Calculated properties

[r2SCAN] PdCu₆Zn in #187, Mn replacing Pd (Mn_Pd), sublattice concentration 1/6: energy of substitution = 0.28 eV
[r2SCAN] Pd₈Zn₂Al in #12: C46 = 2.7 GPa
[r2SCAN] MnRhIr₃ in #8: manganese 3d occupation number per atom = 5.5, centre of gravity of the occupied Mn 3d states with respect to the Fermi energy = -3.03 eV, rhodium 4d occupation number per atom = 8.2, centre of gravity of the occupied Rh 4d states with respect to the Fermi energy = -3.27 eV, iridium 5d occupation number per atom = 7.9, centre of gravity of the occupied Ir 5d states with respect to the Fermi energy = -3.65 eV
[r2SCAN] Sc2Pt2Ga3Ge in Cm: average atomic basin volume of scandium from Bader analysis = 11.3 Å³, average atomic basin volume of platinum from Bader analysis = 23.7 Å³, average atomic basin volume of gallium from Bader analysis = 15.6 Å³, average atomic basin volume of germanium from Bader analysis = 17.8 Å³